DFT results

| compound | symmetry | case | functional | upper cut-off frequency enclosing 50% of the integrated spectral thermal conductivity κ(ω) for 100 nm grains [cm^-1] | upper cut-off frequency enclosing 90% of the integrated spectral thermal conductivity κ(ω) for 100 nm grains [cm^-1] |
|---|---|---|---|---|---|
| ZnCo₂Te₄ | Fd-3m, No. 227 | at 300 K | DFT (r2SCAN) | 54 | 117 |